Task: estimate the DFT (r2SCAN) result for HfNb$_{6}$Sn$_{6}$ in P6/mmm, hexagonal.
Answer: Sn 5p electron count per atom (filled states) 2.7 and DOS-weighted average of E − E$_{F}$ over occupied Sn 5p states -3.12 eV

Task: estimate the DFT (r2SCAN) result for YSc4Zn5 in P4/mmm.
Answer: Y 4d electron count per atom (filled states) 2.6, DOS-weighted average of E − E$_{F}$ over occupied Y 4d states -1.80 eV, Sc 3d electron count per atom (filled states) 2.1, DOS-weighted average of E − E$_{F}$ over occupied Sc 3d states -1.56 eV, Zn 3d electron count per atom (filled states) 9.9 and DOS-weighted average of E − E$_{F}$ over occupied Zn 3d states -7.23 eV

Q: What does DFT (r2SCAN) give for LiZn$_{2}$F$_{5}$ in Cmcm, orthorhombic?
A: The Zn 3d electron count per atom (filled states) is 10, the band center ε_3d − E$_{VBM}$ of occupied Zn states is -2.96 eV, the F 2p electron count per atom (filled states) is 5.8 and the band center ε_2p − E$_{VBM}$ of occupied F states is -2.68 eV.

Task: estimate the DFT (r2SCAN) result for Ca$_{8}$Mg$_{2}$In in Imm2, orthorhombic.
Answer: In 5s electron count per atom (filled states) 1.7, DOS-weighted average of E − E$_{F}$ over occupied In 5s states -5.17 eV, In 5p electron count per atom (filled states) 4.0 and DOS-weighted average of E − E$_{F}$ over occupied In 5p states -1.13 eV